DFT results

With PBEsol, we obtain for Ag₃Cd₃Sn₂ [Pmm2, no. 25] a unit cell volume (8 atoms) of 165.3 Å³.
Calculations on LiNa3O2 [R-3m] with LDA yield a unit cell volume (hexagonal axes, 18 atoms) of 310.1 Å³.
With r²SCAN+rVV10, we obtain for NaNiMnO₄ [P2₁/m, no. 11] a unit cell volume of 153.9 Å³ and a number of atoms in the cell of 14.
With CHGNet 0.3.0 (machine-learned potential), we obtain for ordered In₀.₅Ga₀.₅As [R3̄m, no. 166] a unit cell volume (hexagonal axes, 12 atoms) of 265.6 Å³.